Simulation summary

Task: estimate the LDA result for BaZnIn₃ (space group I4mm, No. 107).
Answer: conventional cell volume 254.5 Å³, number of atoms in the cell 10 and volume per atom 25.45 Å³

Task: estimate the GAM result for CrCuSe₄ (space group P2/m, No. 10).
Answer: conventional cell volume (Z = 1) 141.6 Å³

Task: estimate the HSE06 result for LiBeF₃ (space group Ibam, No. 72).
Answer: conventional cell volume (Z = 8) 492.4 Å³

Q: What does PET-MAD-S 1.6 (machine-learned potential) give for MgZnO2 (space group R3m)?
A: The conventional cell volume (hexagonal axes, 12 atoms) is 141.7 Å³.

Q: What does r2SCAN give for Ti₆CuAl₃ (space group P2₁/m, No. 11)?
A: The conventional cell volume is 320.2 Å³, the number of atoms in the cell is 20 and the volume per atom is 16.01 Å³.

Task: estimate the r2SCAN result for GaAl₂BC₃ (space group P6₃cm, No. 185).
Answer: conventional cell volume (42 atoms) 488.9 Å³

Q: What does SevenNet-l3i5 (machine-learned potential) give for Cu₂RhCoAl₄ (space group P4/mmm, No. 123)?
A: The conventional cell volume is 103.3 Å³ and the number of formula units Z is 1.

Q: What does r2SCAN give for Li₃VSSe₃ (space group R3m, No. 160)?
A: The conventional cell volume (hexagonal axes, 24 atoms) is 688.2 Å³.

Task: estimate the r²SCAN+U+rVV10 result for NaVO2 (space group R-3m).
Answer: conventional cell volume (hexagonal axes, Z = 3) 124.1 Å³

Q: What does r2SCAN give for Ga₂AlCrSe₆ (space group C2/c, No. 15)?
A: The conventional cell volume is 890.4 Å³, the number of atoms in the cell is 40 and the volume per atom is 22.26 Å³.

Q: What does PBE give for HfNbN₂ (space group P-6m2, No. 187)?
A: The conventional cell volume is 45.15 Å³ and the number of atoms in the cell is 4.

Task: estimate the PBE result for BaSrTi₂O₆ (space group Pmm2, No. 25).
Answer: conventional cell volume (10 atoms) 128.1 Å³

Q: What does r²SCAN+rVV10 give for Mg₂₄Zn₇TiTe₃₂ (space group P-43m, No. 215)?
A: The conventional cell volume (64 atoms) is 2063 Å³.

Q: What does PBEsol give for Ba₄SbAs₃ (space group P1, No. 1)?
A: The conventional cell volume (8 atoms) is 269.0 Å³.

Q: What does r2SCAN give for Sr₃AsBr₃ (space group Pm-3m, No. 221)?
A: The conventional cell volume (7 atoms) is 244.9 Å³.

Q: What does HSE06 give for Mg₂SnTe₃ (space group P-3m1, No. 164)?
A: The conventional cell volume is 169.5 Å³ and the number of atoms in the cell is 6.

Task: estimate the r²SCAN+rVV10 result for Pb₂Sn₆Se₇S (space group Cm, No. 8).
Answer: conventional cell volume 862.4 Å³ and number of formula units Z 2

Q: What does PBEsol give for WSi₂C₃ (space group P6₃mc, No. 186)?
A: The conventional cell volume (Z = 2) is 133.4 Å³.

Task: estimate the LDA result for LiInTe₂ (space group P-3m1, No. 164).
Answer: conventional cell volume (4 atoms) 101.8 Å³ and volume per atom 25.46 Å³

Task: estimate the PBEsol result for Nb₂VW₃ (space group P4/mmm, No. 123).
Answer: conventional cell volume (Z = 1) 94.31 Å³ and volume per atom 15.72 Å³

Q: What does r²SCAN-L give for Ag₃As (space group Pmmn, No. 59)?
A: The conventional cell volume (8 atoms) is 145.6 Å³.

Q: What does PBEsol give for AgIn₂AsTe₂ (space group I-4m2, No. 119) (remark: doubtful: it relaxed to a cell whose proportions differ from the given one's by over 8%)?
A: The conventional cell volume is 376.3 Å³, the number of formula units Z is 2 and the volume per atom is 31.36 Å³.

Q: What does r2SCAN give for Rb2KF3 (space group Immm)?
A: The conventional cell volume is 254.0 Å³ and the number of formula units Z is 2.

Task: estimate the MACE-MPA-0 (machine-learned potential) result for IrZn₂Ge (space group P6₃/mmc, No. 194).
Answer: conventional cell volume 126.4 Å³ and number of formula units Z 2